At the DFT-HSE06 level, a Cu–Sc defect pair (Cuᵢ–Sc_Hf) in monoclinic HfO₂ [P2₁/c] shows a net spin moment (charge +2) of 0 μB, a net spin moment (charge +1) of 1 μB, a net spin moment (charge 0) of 0 μB and a net spin moment (charge -2) of 0 μB. At the DFT-HSE06 level, a Si–B defect pair (Si_Ga–B_Ga) in GaN shows a net spin moment (charge +1) of 0 μB. According to DFT-HSE06, a vanadium-on-Si substitution neighboring a F-on-C substitution in 4H-SiC (remark: F_C–V_Si(+4) may not be converged) has a net spin moment (charge +4) of 0 μB. According to DFT-HSE06, a Si–La defect pair (Si_Hf–La_Zr) in ordered Hf₀.₅Zr₀.₅O₂ [Pc] (modeled as an ordered alloy) (remark: the host may rearrange around La_Zr–Si_Hf(+2); another spin is within 0.1 eV) has a net spin moment (charge +2) of 3 μB. At the DFT-HSE06 level, a vacancy of Mg next to a vacancy of Mg in MgO [Fm-3m] (remark: v_Mg–v_Mg(0) can rearrange into a lower defect; the host may rearrange around v_Mg–v_Mg(0)) shows a net spin moment (charge 0) of 2 μB. According to DFT-HSE06, a vacancy of Si next to a vacancy of Si in zinc-blende SiGe [F-43m] (an ordered alloy) (remark: v_Si–v_Si(-2) can rearrange into a lower defect; v_Si–v_Si can rearrange into a lower defect) has a net spin moment (charge -2) of 0 μB. According to DFT-HSE06, Ga on As's site next to Si on As's site in zinc-blende GaAs [F-43m] has a net spin moment (charge 0) of 1 μB, a net spin moment (charge -1) of 0 μB, a net spin moment (charge -2) of 1 μB and a net spin moment (charge -3) of 0 μB. According to DFT-HSE06, P on Si's site next to Ti on Si's site in β-Si3N4 [P63/m] (remark: some electrons of P_Si–Ti_Si(-5) may be the host's own; P_Si–Ti_Si(-5) may not be converged) has a net spin moment (charge -5) of 0 μB. According to DFT-HSE06, an Y–Ca defect pair (Y_Zr–Ca_Zr) in monoclinic ZrO₂ has a net spin moment (charge -3) of 0 μB. At the DFT-HSE06 level, a vacancy–Ge defect pair (v_Al–Ge_Al) in AlN (remark: another spin is within 0.1 eV) shows a net spin moment (charge +2) of 0 μB and a net spin moment (charge +1) of 3 μB. At the DFT-HSE06 level, Al on Si's site next to interstitial F in diamond cubic Si [Fd-3m] shows a net spin moment (charge 0) of 0 μB. At the DFT-HSE06 level, a vacancy–Zn defect pair (v_In–Zn_In) in InP (remark: Zn_In–v_In(0) can rearrange into a lower defect; the host may rearrange around Zn_In–v_In(0); Zn_In–v_In can rearrange into a lower defect) shows a net spin moment (charge 0) of 0 μB. At the DFT-HSE06 level, a F–F defect pair (F_O–F_O) in InGaZnO₄ [P2/m] (modeled as an ordered alloy) shows a net spin moment (charge +2) of 0 μB. At the DFT-HSE06 level, a H–vacancy defect pair (Hᵢ–v_Al) in AlAs (remark: v_Al–H_i can rearrange into a lower defect; another spin is within 0.1 eV) shows a net spin moment (charge 0) of 2 μB. According to DFT-HSE06, an O–Cd defect pair (O_P–Cd_Ga) in GaP has a net spin moment (charge 0) of 0 μB and a net spin moment (charge -2) of 0 μB. According to DFT-HSE06, a H–vacancy defect pair (Hᵢ–v_Sc) in bixbyite Sc₂O₃ (remark: the host may rearrange around v_Sc–H_i(+1)) has a net spin moment (charge +1) of 1 μB. According to DFT-HSE06, a Zn–Al defect pair (Zn_Sn–Al_Sn) in rutile SnO₂ (remark: the host may rearrange around Al_Sn–Zn_Sn(-1)) has a net spin moment (charge -1) of 0 μB.